Calculated properties

Crystal; Space group; Theory; Result
CsS3; P-1; r2SCAN+rVV10; "conventional cell volume 482.4 Å³; number of formula units Z 4; volume per atom 30.15 Å³"
Sc2InAlN4; R-3m; PET-OMAD-S (machine-learned potential); "volume of the unit cell (hexagonal axes) 259.0 Å³; number of formula units Z 3"